Simulation summary

When LiScTiO₄ in Cmcm, #63 is calculated with r2SCAN, the density is 3.38 g/cc, the energy above the convex hull of competing phases is 63 meV per atom and the energy of cohesion is 6.35 eV per atom. We ran r2SCAN on HgIn in P4/mmm, #123 and found that its density is 10.27 g/cc, its energy of cohesion is 1.41 eV per atom and its N(E_F) is 0.444 per eV per atom. We ran r2SCAN on NaCdSb in F4̄3m, #216 and found that its density is 5.11 g/cc, its energy above the convex hull of competing phases is 39 meV per atom and its energy of cohesion is 1.98 eV per atom. When TlLuS2 in R-3m is calculated with r²SCAN+rVV10, the density is 7.45 g/cc, the energy above the convex hull of competing phases is -46 meV per atom and the energy of cohesion is 4.94 eV per atom. We ran r2SCAN on PdPtZn₂Sb₂ in P4̄m2, #115 and found that its density is 9.83 g/cc, its energy above the convex hull of competing phases is 173 meV per atom, its energy of cohesion is 3.29 eV per atom and its N(E_F) is 0.36 per eV per atom. When Co7Pd in P4/mmm is calculated with r2SCAN, the density is 9.35 g/cc, the energy of cohesion is 4.62 eV per atom and the N(E_F) is 0.96 per eV per atom. We ran PBE on Be₅(P₂O₇)F₆ in C2, #5 and found that its density is 0.98 g/cc, its energy above the convex hull of competing phases is 101 meV per atom and its energy of cohesion is 5.41 eV per atom. We ran r²SCAN+rVV10 on Ba₂AsF in R3̄m, #166 and found that its density is 5.26 g/cc, its energy above the convex hull of competing phases is 134 meV per atom and its energy of cohesion is 4.39 eV per atom.